First-principles data

According to r²SCAN, Fe2CoPt4Cu (P4mm) has a shear modulus of 87.5 GPa, a Young's modulus of 232 GPa, a Poisson's ratio of 0.32, a mass density of 15.4 g/cc, a K of 220 GPa and an A^U of 0.79.

According to r²SCAN+rVV10, Y6GeTe5 (C2/m, No. 12) has a shear modulus of 35.7 GPa, a Young's modulus of 90.6 GPa, a Poisson's ratio of 0.27, a mass density of 6.04 g/cc, a K of 65.2 GPa and an A^U of 1.5.

At the r²SCAN level, LiRuSn4 (I4/mcm) shows a shear modulus of 53.4 GPa, a Young's modulus of 131 GPa, a Poisson's ratio of 0.22, a mass density of 7.80 g/cc, a K of 78.4 GPa and an A^U of 0.20.

At the r²SCAN level, LaPdBN (P4/nmm, No. 129) shows a shear modulus of 63.6 GPa, a Young's modulus of 167 GPa, a Poisson's ratio of 0.31, a mass density of 7.74 g/cc, a K of 150 GPa and an A^U of 0.57.

At the r²SCAN level, La12InSn3 (P4/mmm, No. 123) shows a shear modulus of 24.6 GPa, a Young's modulus of 61.1 GPa, a Poisson's ratio of 0.24, a mass density of 6.86 g/cc, a K of 39.5 GPa and an A^U of 0.32.

At the r²SCAN level, monoclinic Ba2BiTaO6 shows a shear modulus of 46.3 GPa, a Young's modulus of 125 GPa, a Poisson's ratio of 0.35, a mass density of 8.01 g/cc, a K of 136 GPa and an A^U of 0.92.

According to r²SCAN, TiCrC2 (P63/mmc) has a shear modulus of 191 GPa and a Young's modulus of 459 GPa.

According to r²SCAN, Sc4Au3Ge (R-3m, No. 166) has a shear modulus of 25.3 GPa, a Young's modulus of 70.2 GPa, a Poisson's ratio of 0.39, a mass density of 9.05 g/cc and a K of 103 GPa.

At the r²SCAN+rVV10 level, Ga2AlAsSe3 (Cm, No. 8) shows a shear modulus of 29 GPa and a Young's modulus of 72 GPa.

At the r²SCAN level, Sr3CaZn4 (P4/mmm) shows a shear modulus of 19.4 GPa, a Young's modulus of 47.7 GPa, a Poisson's ratio of 0.23, a mass density of 4.18 g/cc, a K of 29.6 GPa and an A^U of 0.20.

At the r²SCAN+rVV10 level, AlZr3Ge2Te3 (P3m1, No. 156) shows a shear modulus of 29 GPa and a Young's modulus of 74 GPa.

According to r²SCAN, silver nitrate (R3c, No. 161) has a shear modulus of 7.9 GPa, a Young's modulus of 21.9 GPa, a Poisson's ratio of 0.39, a mass density of 4.49 g/cc, a K of 28.2 GPa and an A^U of 2.9. In experiments on AgNO3 (Pbca), the density is 4.35 g/cm³ (298 K) and the bulk modulus is 28.8 GPa.